We ran r²SCAN on MgGa2O4 (magnesium gallium oxide) in Cm and found that its energy above the convex hull is 17 meV atom⁻¹, its cohesion energy is 5.05 eV/atom and its volumetric mass density is 5.31 g/cc. When MgGa2O4 (spinel, Fd-3m) is measured, the density is 5.298 g/cm³ (X-ray density).

When C14H14N4S2 in P21/c is calculated with r2SCAN+rVV10, the CBM effective mass is 1.70 m0.

When Zr4Ti3 in P63/m is calculated with r²SCAN, the electron occupation of the 4d subshell per zirconium atom is 3.2, the Zr 4d-band center vs. EF (occupied states) is -1.53 eV, the electron occupation of the 3d subshell per titanium atom is 2.8 and the Ti 3d-band center vs. EF (occupied states) is -1.28 eV.

When Ba2Pt7Al12 intermetallic in P-6 is calculated with r²SCAN, the E_form is -0.95 eV/atom.